Calculated properties

Ba2Ag2ZnO2Se2 in I4/mmm was studied in r2SCAN+D3(BJ), where its unit-cell volume (18 atoms) equals 354.8 Å³. Within rVV10, barium manganese arsenide in I4/mmm is found to have a unit-cell volume (10 atoms) of 225.3 Å³. Within PET-OMat-S (machine-learned potential), HfZr2NbN4 in Pmm2 is found to have a unit-cell volume of 93.62 Å³ and a number of atoms in the cell of 8. HfV2Si2 in Pbcm was studied in DFT-PBE, where its unit-cell volume (20 atoms) equals 299.4 Å³. CaTe2Br in Cmcm was studied in DFT (LDA), where its unit-cell volume (Z = 4) equals 445.3 Å³. Cu2MgZrSe4 in I-42m was studied in r2SCAN+rVV10, where its unit-cell volume (16 atoms) equals 379.0 Å³. Within DFT (r2SCAN), BaZnSi in I41md is found to have a unit-cell volume of 318.7 Å³ and a number of atoms in the cell of 12. La3LuAu4O4 in I4mm was studied in SevenNet-l3i5 (machine-learned potential), where its unit-cell volume (Z = 2) equals 477.1 Å³.